Ti₃O₃N₂ in Cm, p-type carriers by HSE06 + spin-orbit coupling => highest power factor over relaxation time (300 K) 9.5 ×10¹⁰ W/(m K² s), highest power factor over relaxation time (600 K) 25 ×10¹⁰ W/(m K² s), highest power factor over relaxation time (900 K) 37 ×10¹⁰ W/(m K² s)
glassy Ge₃₅Se₆₅ by r²SCAN+rVV10 (remark: a learned potential made the glass) => mean Born charge (Ge) 2.33 e, mean Born charge (Se) -1.25 e
Tl2TiTe3O12 in C2 by r²SCAN => electron density of states mass 0.65 m_e, effective density of conduction states at 300 K 1.3e+19 per cm³, distance to the next conduction band 1.62 eV, hole mass 3.3 m_e, hole density of states mass 9.0 m_e, effective density of valence states at 300 K 6.8e+20 per cm³
monoclinic rubidium tantalate, oxygen vacancy defect (Vac(O)), site 4i at 0.12 0 0.45 by DD-RSH-CAM => transition level above valence band (+2/+1) 5.15 eV, transition level below conduction band (+2/+1) 1.84 eV, transition level above valence band (+1/0) 5.49 eV, transition level below conduction band (+1/0) 1.51 eV